Computed values

In3N (space group R3m) by DFT (r2SCAN) -> magnetic moment per formula unit 0.00 μB
ScIr3Ga2 (space group Cmmm) by DFT (r2SCAN) -> total magnetic moment 0.00 μB/formula unit
EuCo4P3 (space group P4/mmm) by DFT (r2SCAN) (remark: another spin order may be lower) -> net magnetic moment 6.98 μB/formula unit
UPdSb (space group P63/mmc) by hybrid DFT (HSE06) -> magnetic moment 2.84 μB/formula unit
Fe2CoNi (space group R3m) by DFT (PBE) (remark: another spin order may be lower) -> net moment 7.37 μB/formula unit
CsRbN3Br (space group P4/nmm, #129) by DFT (r2SCAN) -> magnetic moment per formula unit 0.00 μB
monoclinic Mo2FeBi3O12 by HSE06+D3 (remark: D3 may have made this false; in its own antiferromagnetic order) -> magnetic moment 0.00 μB per formula unit
SiTeS (space group P-1, #2) by r²SCAN+D4 -> total spin moment 0.00 μB per formula unit
Ca5La (space group Amm2) by DFT (r2SCAN) -> total magnetic moment 0.84 μB per formula unit
RePt8 (space group I4/mmm) by DFT (r2SCAN) -> total spin moment per formula unit 0.00 μB
Lu2Pt intermetallic (space group Pnma, #62) by r²SCAN+rVV10 -> net magnetic moment 0.00 μB/formula unit
cesium thulium zinc telluride CsTmZnTe3 (space group Cmcm, #63) by DFT (PBE) (remark: 4f moments left out) -> net magnetic moment 0.00 μB per formula unit
Cs2PdBr6 (space group P-3m1) by r²SCAN+rVV10 -> total magnetic moment 0.00 μB/formula unit
cesium plutonium molybdenum oxide CsPuMo2O8 (space group P-3m1, #164) by DFT (r2SCAN) -> total spin moment 5.00 μB per formula unit
sodium beryllium arsenide NaBeAs (space group P4/nmm, #129) by DFT (r2SCAN) -> total spin moment 0.00 μB/formula unit
cesium iron oxide Cs4FeO3 (space group P-1, #2) by r²SCAN+rVV10 -> M_tot per f.u. 0.00 μ_B
cesium iron bromide CsFeBr4 (space group P4/mmm, #123) by DFT-LDA -> total magnetic moment per formula unit 0.00 μB
SrTiF5 (space group P21/c) by DFT (r2SCAN) (remark: the magnetic order is undecided) -> total magnetic moment 1.00 μB per formula unit
hafnium platinum vanadium sulfide HfPtVS6 (space group P312, #149) by vdW-DF-C09 (remark: another spin order may be lower) -> net magnetic moment 1.00 μB per formula unit
Ba3Sc2F12 (space group P4/mbm) by r²SCAN+rVV10 -> net magnetic moment 0.00 μB/formula unit
lead platinum neptunium oxide Pb2PtNpO6 (space group C2/m, #12) by DFT (r2SCAN) -> net moment per formula unit 0.00 μB
tantalum tungsten selenide TaWSe (space group P4/nmm, #129) by r²SCAN+rVV10 -> total spin moment 0.00 μB per formula unit
lead titanium hafnium oxide PbTi2HfO6 (space group R32, #155) by PW91 (remark: another spin order may be lower) -> total spin moment 1.69 μB per formula unit
chromium vanadium fluoride CrVF4 (space group C2/m, #12) by r²SCAN+rVV10 -> total magnetic moment 0.00 μB per formula unit
AlCrB2O6 (space group R-3, #148) by DFT (r2SCAN) (remark: the magnetic order is undecided) -> total magnetic moment 3.0 μB/formula unit
zirconium telluride ZrTe5 (space group Cmcm, #63) by rev-vdW-DF2 -> total spin moment 0.00 μB/formula unit
PuRb2O2Br4 (space group C2/m, #12) by DFT (PBEsol) -> total magnetic moment 2.00 μB/formula unit
lutetium indium fluoride LuInF6 (space group Imma, #74) by DFT (r2SCAN) -> net magnetic moment 0.00 μB per formula unit
zinc vanadium oxide Zn2VO4 (space group Imma, #74) by DFT (r2SCAN) -> magnetic moment 0.00 μB/formula unit
barium phosphide Ba3P14 (space group P-4m2, #115) by r²SCAN+rVV10 -> total spin moment 0.00 μB per formula unit
CoNiZn2 (space group P4/mmm) by HISS (remark: other calculations of this phase find no net moment) -> magnetic moment 1.52 μB per formula unit
scandium zirconium lead carbide Sc2Zr4Pb2C5 (space group P-3m1, #164) by DFT (r2SCAN) (remark: the magnetic order is undecided) -> magnetic moment 0.3 μB per formula unit